formula; space group; theory; result
NaLiMoO4; I-4, No. 82; HSE06; "unit cell volume 227.6 Å³; number of atoms in the cell 14; volume per atom 16.26 Å³"
Pb2GeSiO6; Pmn21, No. 31; r²SCAN; "unit cell volume 328.0 Å³; number of formula units Z 2; volume per atom 16.40 Å³"
CoAg2Cu; P2/m; EAM (force field); "unit cell volume 58.39 Å³; number of atoms in the cell 4"
ordered Sn0.25Ge0.625Si0.125; Ama2, No. 40; LDA; "unit cell volume 796.0 Å³; number of atoms in the cell 32"
beta-uranic oxide; P21, No. 4; GGA-PBEsol; unit cell volume (Z = 10) 608.0 Å³
TaVNi; Amm2; GGA-PBE; unit cell volume (Z = 8) 335.8 Å³
sodium lanthanum disulfide; R-3m, No. 166; MS0; "unit cell volume (hexagonal axes, Z = 3) 303.4 Å³; volume per atom 25.28 Å³"
RbFeBr2F; I4/mmm, No. 139; r²SCAN; unit cell volume (40 atoms) 1462 Å³
CaSn2O5; C2/c, No. 15; HSE06; unit cell volume (Z = 4) 452.4 Å³
garnet-type Ca3Ge3V2O12; -; r²SCAN; unit cell volume (160 atoms) 1875 Å³
Ca2RhRuO6; P21/c, No. 14; r²SCAN; "unit cell volume 226.4 Å³; number of formula units Z 2"
B1 scandium monosulphide; -; r²SCAN; "unit cell volume 141.3 Å³; number of atoms in the cell 8; volume per atom 17.67 Å³"